Calculated properties

BrCsF<sub>4</sub> [Immm, no. 71]
functional: the Bethe-Salpeter equation (on r2SCAN's bands)
total oscillator strength f<sub>tot</sub> of the first bright exciton: 0.21 per nm³
singlet–triplet exchange splitting of the lowest exciton: 807.7 meV
f<sub>osc</sub> (first bright exciton, optimal polarization): 0.6 per nm³
lowest singlet exciton binding energy from the Bethe–Salpeter equation: 3.411 eV
energy of the first bright exciton relative to the lowest singlet exciton: 2205 meV